Computed values

## hafnium tin germanide (Hf5SnGe2) (I4/mcm, #140)
r2SCAN results
interband ε2 (3 eV): 13
interband ε2 (5 eV): 11

## Pr-Bi compound Pr5Bi3 (P6_3/mcm, #193)
r2SCAN+rVV10 results
interband ε2 (0.5 eV): 25
interband ε2 (0.75 eV): 12
interband ε2 (1 eV): 11
interband ε2 (1.25 eV): 15
interband ε2 (1.5 eV): 17
interband ε2 (2 eV): 11

## Y-Au-In compound YAu2In (P6_3/mmc, #194)
r2SCAN results
interband ε2 (3 eV): 11
interband ε2 (5 eV): 7.4

## Y-Mg-Pd-Ag compound Y3Mg3Pd2Ag (P-62m, #189)
r2SCAN results
interband ε2 (0.5 eV): 94
interband ε2 (0.75 eV): 69
interband ε2 (1 eV): 34
interband ε2 (1.25 eV): 18
interband ε2 (1.5 eV): 16
interband ε2 (2 eV): 15

## ScZrAs (P4/nmm)
r2SCAN results
interband ε2 (3 eV): 12
interband ε2 (5 eV): 8.5

## Sc-Mg-Ir-Pt compound ScMgIrPt (F-43m, #216)
r2SCAN results
interband ε2 (0.5 eV): 140
interband ε2 (0.75 eV): 86
interband ε2 (1 eV): 47
interband ε2 (1.25 eV): 28
interband ε2 (1.5 eV): 17
interband ε2 (2 eV): 11

## Y2Cu5Ga3 (Ibam)
r2SCAN results
interband ε2 (3 eV): 6.7
interband ε2 (5 eV): 7.7

## barium mercury palladium oxide (Ba2Hg3Pd7O14) (C2/m, #12)
r2SCAN results
interband ε2 (3 eV): 8.9
interband ε2 (5 eV): 5.8

## Y-Mg-Pd compound YMgPd4 (F-43m, #216)
r2SCAN results
interband ε2 (0.5 eV): 67
interband ε2 (0.75 eV): 62
interband ε2 (1 eV): 55
interband ε2 (1.25 eV): 32
interband ε2 (1.5 eV): 22
interband ε2 (2 eV): 19

## hafnium arsenide (Hf3As) (C2/c, #15)
r2SCAN results
interband ε2 (0.5 eV): 65
interband ε2 (0.75 eV): 42
interband ε2 (1 eV): 36
interband ε2 (1.25 eV): 32
interband ε2 (1.5 eV): 26
interband ε2 (2 eV): 20

## lanthanum aluminum germanide (La3Al2Ge4) (C2/m, #12)
r2SCAN results
interband ε2 (3 eV): 18
interband ε2 (5 eV): 8.5

## CaLaAuSn (F-43m)
r2SCAN results
interband ε2 (0.5 eV): 130
interband ε2 (0.75 eV): 40
interband ε2 (1 eV): 30
interband ε2 (1.25 eV): 33
interband ε2 (1.5 eV): 20
interband ε2 (2 eV): 19

## trizinc diantimonide (P-42_1m, #113)
r2SCAN results
interband ε2 (0.5 eV): 8.3
interband ε2 (0.75 eV): 7.2
interband ε2 (1 eV): 7.0
interband ε2 (1.25 eV): 7.1
interband ε2 (1.5 eV): 9.8
interband ε2 (2 eV): 18

## Cu-Au-Al compound Cu6AuAl (P-6m2, #187)
r2SCAN results
interband ε2 (0.5 eV): 93
interband ε2 (0.75 eV): 41
interband ε2 (1 eV): 32
interband ε2 (1.25 eV): 28
interband ε2 (1.5 eV): 22
interband ε2 (2 eV): 9.9

## lanthanum iridium germanide (LaIr3Ge2) (P6/mmm, #191)
r2SCAN results
interband ε2 (0.5 eV): 26
interband ε2 (0.75 eV): 40
interband ε2 (1 eV): 19
interband ε2 (1.25 eV): 15
interband ε2 (1.5 eV): 20
interband ε2 (2 eV): 17

## Th-Ir compound Th7Ir3 (P6_3mc, #186)
r2SCAN results
interband ε2 (0.5 eV): 166
interband ε2 (0.75 eV): 107
interband ε2 (1 eV): 71
interband ε2 (1.25 eV): 46
interband ε2 (1.5 eV): 36
interband ε2 (2 eV): 22

## lanthanum nickel iridium arsenide (LaNiIrAs2) (P4/nmm, #129)
r2SCAN results
interband ε2 (0.5 eV): 72
interband ε2 (0.75 eV): 36
interband ε2 (1 eV): 25
interband ε2 (1.25 eV): 19
interband ε2 (1.5 eV): 13
interband ε2 (2 eV): 9.4

## ZrAu9 (C2/m)
r2SCAN results
interband ε2 (3 eV): 13
interband ε2 (5 eV): 7.0

## CaMg2Ag2 (I4/mmm)
r2SCAN results
interband ε2 (3 eV): 3.3
interband ε2 (5 eV): 2.7

## Heusler AlNbCo2
r2SCAN results
interband ε2 (0.5 eV): 16
interband ε2 (0.75 eV): 16
interband ε2 (1 eV): 15
interband ε2 (1.25 eV): 13
interband ε2 (1.5 eV): 10
interband ε2 (2 eV): 14

## zirconium copper arsenide (ZrCu2As2) (P-3m1, #164)
r2SCAN results
interband ε2 (0.5 eV): 23
interband ε2 (0.75 eV): 26
interband ε2 (1 eV): 26
interband ε2 (1.25 eV): 22
interband ε2 (1.5 eV): 18
interband ε2 (2 eV): 15

## Sc4Pt3In (P4/mmm)
r2SCAN results
interband ε2 (0.5 eV): 74
interband ε2 (0.75 eV): 36
interband ε2 (1 eV): 22
interband ε2 (1.25 eV): 12
interband ε2 (1.5 eV): 7.7
interband ε2 (2 eV): 6.0

## Ti8Mo2Os (C2/m)
r2SCAN results
interband ε2 (3 eV): 21
interband ε2 (5 eV): 11

## lithium samarium germanide (LiSmGe) (P-62m, #189)
r2SCAN results
interband ε2 (3 eV): 13
interband ε2 (5 eV): 6.2

## Sc-Zr-Ga compound Sc2ZrGa6 (P6/mmm, #191)
r2SCAN results
interband ε2 (3 eV): 21
interband ε2 (5 eV): 12

## Sc-Ni-Sn compound ScNi2Sn (P6_3/mmc, #194)
r2SCAN results
interband ε2 (0.5 eV): 19
interband ε2 (0.75 eV): 9.6
interband ε2 (1 eV): 18
interband ε2 (1.25 eV): 24
interband ε2 (1.5 eV): 20
interband ε2 (2 eV): 18

## Mg-Zr compound Mg5Zr (P4/mmm, #123)
r2SCAN results
interband ε2 (3 eV): 7.1
interband ε2 (5 eV): 1.8

## BiOTeSe2 (P4/nmm, #129)
r2SCAN results
interband ε2 (0.5 eV): 29
interband ε2 (0.75 eV): 5.9
interband ε2 (1 eV): 2.3
interband ε2 (1.25 eV): 2.4
interband ε2 (1.5 eV): 6.4
interband ε2 (2 eV): 7.1

## Pd-Al compound Pd3Al (I4/mcm, #140)
r2SCAN results
interband ε2 (3 eV): 10
interband ε2 (5 eV): 6.5

## Er-Au-Bi compound Er5Au2Bi (I4/mcm, #140)
r2SCAN results
interband ε2 (3 eV): 8.7
interband ε2 (5 eV): 7.1

## Sc2IrAgGa4 (Amm2)
r2SCAN results
interband ε2 (3 eV): 14
interband ε2 (5 eV): 8.8

## V4P2N (Pbam)
r2SCAN results
interband ε2 (0.5 eV): 86
interband ε2 (0.75 eV): 56
interband ε2 (1 eV): 46
interband ε2 (1.25 eV): 39
interband ε2 (1.5 eV): 31
interband ε2 (2 eV): 26